First-principles data

According to HSE06+D3(BJ), YFClI (space group R3m, rhombohedral) (remark: without LO-TO splitting) has a maximum zone-center phonon frequency (no LO-TO splitting) of 349 cm-1. At the MACE-MPA-0 (machine-learned potential) level, ZnGaAlS₂O₂ (space group C2, monoclinic) (biaxial ε∥ = -1%, (001) plane) (remark: without LO-TO splitting) shows a maximum zone-center phonon frequency (no LO-TO splitting) of 684 cm-1. According to HSE06, Mn₂CoAl (space group P4mm, tetragonal) (remark: doubtful: it relaxed to a cell whose proportions differ from the given one's by over 8%; without LO-TO splitting) has a maximum zone-center phonon frequency (no LO-TO splitting) of 295 cm-1. At the r²SCAN+U level, MnNbF₆ (space group Fm3̄m, cubic) (remark: has imaginary modes; without LO-TO splitting) shows a maximum zone-center phonon frequency (no LO-TO splitting) of 652 cm-1. At the PET-OMat-S (machine-learned potential) level, PbSn2Cd2Te5 (space group I4mm) (remark: without LO-TO splitting) shows a maximum zone-center phonon frequency (no LO-TO splitting) of 117 cm-1. According to HSE06, Sn₃NO₄F₃ (space group R3, rhombohedral) (remark: without LO-TO splitting) has a maximum zone-center phonon frequency (no LO-TO splitting) of 1425 cm-1. At the PBEsol level, BeO (space group F-43m) (at 2 GPa) (remark: without LO-TO splitting) shows a maximum zone-center phonon frequency (no LO-TO splitting) of 735 cm-1. In experiments on BeO (bromellite, P63mc) at ambient pressure, the highest zone-centre phonon is 1097 cm⁻¹ (Raman). At the PBEsol level, SrAgAsO₄ (space group Cmcm, orthorhombic) (fixed CaAgAsO₄ cell) (remark: without LO-TO splitting) shows a maximum zone-center phonon frequency (no LO-TO splitting) of 850 cm-1.